Computed values

At the r2SCAN level, Ru3NiZn2Ca4 (Cm) shows a heat of formation of -0.10 eV per atom.
According to r2SCAN+U, MoAgLiCl6 (P-31c) has a cell volume per atom of 22.8 Å3/atom.
At the r2SCAN+U level, ZrScCoO5 (P2_1/c) shows a heat of formation of -3.00 eV per atom.
According to r2SCAN with spin–orbit coupling, TaCoSr2O6 (C2/m) has a valence-band spin splitting Δv of 0.00 meV, a valence-band spin-splitting coefficient α of 0.00 eV Å, a magnitude of the conduction-band spin splitting of 0.00 meV and a conduction band spin splitting parameter αc of 0.00 eV Å.
At the HSE06 level, WMgS4 (P2/c) shows a calculated smallest valence-to-conduction band gap at the same k-point of 0.465 eV.
At the r2SCAN+rVV10 level, Sb(0001) on N-ended Ta2N(11−21) (ε-Fe2N structure) shows an interfacial work of separation of 0.720 J/m², a wetting angle θ of 0 degrees and an interfacial spacing d of 1.99 Å.
According to r2SCAN+U shifted to the HSE06 gap, CoPO4 (Pca2_1) has a refractive index extrapolated to infinite wavelength of 1.75, an ε∞ of 3.07, an index of refraction at 589 nm of 1.85, a double refraction at long wavelengths of 0.017, a birefringence at 589 nm of 0.034 and an Abbe coefficient of 7.8.
At the r2SCAN with hybrid band edges level, an a-Nb0.9Hf0.1O2.45 gate dielectric on gallium nitride (remark: a learned potential made the glass) shows a valence band lineup (semiconductor measured from the insulator) of 1.333 eV.